Computed values

skutterudite CoAs<sub>3</sub> (space group Im-3), interstitial chlorine atom by a hydrogen-like model (on r2SCAN's band mass) (remark: a hydrogen-like estimate) => acceptor ionisation energy (E<sub>A</sub> − E<sub>V</sub>) 0.00 eV, depth of the deepest CTL from the closest band edge 0.00 eV